TiTaO4 (P-42_1m, #113), temperature: 300 / Boltzmann equation in r2SCAN+U (remark: without scattering by spins) / average lattice thermal conductivity at 300 K from the Boltzmann transport equation with r2SCAN+U 10.24 W/(m·K) / lowest directional κL at 300 K (r2SCAN+U, phonon BTE) 9.10 W/(m·K) / ratio of κph along the most conductive direction to that along the least conductive (300 K, Boltzmann equation, r²SCAN+U) 1.19